First-principles data

formula; symmetry; case; method; result; observed
B3 aluminium arsenide; -; +0.75% biaxial strain in the (110) plane; PBEsol; "lowest ω_opt(Γ) (< 0 if imaginary) 348.4 1/cm; mean phonon thermal conductivity κ_ph at a temperature of 300 K 70.94 W/(m K); lattice thermal conductivity (κ_xx + κ_yy + κ_zz)/3 at 300 K with one isotope per element 70.94 W/(m K)"; unstrained AlAs (zincblende, F-43m): thermal conductivity 0.91 W/(cm K) (300 K)
Mo₃IrAgAl₃; P3m1; -; PBEsol; "lowest ω_opt(Γ) (< 0 if imaginary) 67.58 1/cm; e-ph resistivity at 300 K (I ∥ ab) 180.7 μΩ cm; phonon-limited resistivity along the c axis at 300 K 41.09 μΩ cm; λ_e-ph 0.583; electron mean free path (EMFP) at 300 K 3.541 nm"; -